Computed values

MnFe5Co6 in Immm was studied in r2SCAN, where its energy above hull equals 0.0 meV/atom, its cohesive energy equals 4.81 eV/atom, its states at Fermi level equals 0.18 per eV per atom, its unenhanced Sommerfeld coefficient equals 5.2 mJ/(mol K²) and its density equals 8.27 g/cm³.

Within r2SCAN, monoclinic Ca4Ni3C4N in No. 12 is found to have an energy above hull of 53 meV/atom, a cohesive energy of 5.15 eV/atom, a states at Fermi level of 0.30 per eV per atom, an unenhanced Sommerfeld coefficient of 8.6 mJ/(mol K²) and a density of 3.60 g/cm³.

the tetragonal CsCo2P2 (101) surface in No. 139 (14.1 Å film) was studied in PBEsol+DMFT, where its electronic heat capacity coefficient γ equals 14.105 mJ/(mol K²).

monoclinic HfTi2Se6 in No. 12 (-1.6% biaxial strain in the (001) plane) was studied in PBEsol+DMFT, where its electronic heat capacity coefficient γ equals 0.936 mJ/(mol K²).

monoclinic AgBi2PuO8 in No. 12 was studied in r2SCAN, where its energy above hull equals 74 meV/atom, its cohesive energy equals 4.19 eV/atom, its states at Fermi level equals 0.07 per eV per atom, its unenhanced Sommerfeld coefficient equals 1.9 mJ/(mol K²), its density equals 8.09 g/cm³ and its formation energy with spin-orbit coupling equals -1.370 eV/atom.

orthorhombic YAu in No. 62 was studied in r2SCAN, where its energy above hull equals 10 meV/atom, its cohesive energy equals 4.72 eV/atom, its states at Fermi level equals 0.85 per eV per atom, its unenhanced Sommerfeld coefficient equals 3.98 mJ/(mol K²), its density equals 9.97 g/cm³ and its formation energy with spin-orbit coupling equals -0.989 eV/atom.

Within r2SCAN+rVV10, BN:H glass (64 at.% B, 29 at.% N and 7 at.% H, 3.092 g/cm3) (remark: a learned potential made the glass; the glass is under strong stress) is found to have a vibrational entropy at 300 K of 0.571 k_B per atom and a zero-point energy of 158 meV/atom.

monoclinic WV2SnS8 in No. 10 was studied in PBEsol+DMFT, where its electronic heat capacity coefficient γ equals 53.48 mJ/(mol K²).

Within r2SCAN, harmonic, orthorhombic TaW2B in No. 63 is found to have a ratio of the lowest phonon gap's upper edge to its lower by r2SCAN (1 if there is no gap) of 2.18, a zero-point energy by r2SCAN of 50.8 meV per atom and a vibrational entropy at 298 K by r2SCAN of 101.2 J/(mol K).

Within PBEsol+DMFT, monoclinic FeIr3Rh in No. 8 (remark: not the ground state) is found to have an electronic heat capacity coefficient γ of 41.845 mJ/(mol K²).

cubic CeAu2In in No. 225 was studied in r2SCAN, where its cohesive energy equals 4.03 eV/atom, its states at Fermi level equals 0.58 per eV per atom, its unenhanced Sommerfeld coefficient equals 5.48 mJ/(mol K²), its density equals 11.94 g/cm³ and its formation energy with spin-orbit coupling equals -0.730 eV/atom.

Within PBEsol+DMFT, LaAgNiZn in R3m is found to have an electronic heat capacity coefficient γ of 7.104 mJ/(mol K²).

the tetragonal Ru2AlSi (110) surface in No. 123 (6.2 Å film) was studied in PBEsol+DMFT, where its electronic heat capacity coefficient γ equals 6.816 mJ/(mol K²).

monoclinic LaNbF7 in No. 14 was studied in PET-MAD, harmonic, at constant volume, on a structure that the potential relaxed and DFT didn't, where its harmonic heat capacity at 298 K by a learned potential equals 190.8 J/(mol K).

Within r2SCAN+rVV10, MgZnSe2 in I-42d is found to have a vibrational entropy (50 K) of 17.6 J/(mol K), a vibrational entropy (100 K) of 49.2 J/(mol K), a vibrational entropy (200 K) of 100.8 J/(mol K), a vibrational entropy (298 K) of 136.4 J/(mol K), a vibrational entropy (600 K) of 203.6 J/(mol K) and a vibrational entropy (1000 K) of 254.0 J/(mol K).

Ni2Pd2Cu in Cmmm was studied in r2SCAN, where its energy above hull equals 114 meV/atom, its cohesive energy equals 4.22 eV/atom, its states at Fermi level equals 0.99 per eV per atom, its unenhanced Sommerfeld coefficient equals 11.70 mJ/(mol K²) and its density equals 10.3 g/cm³.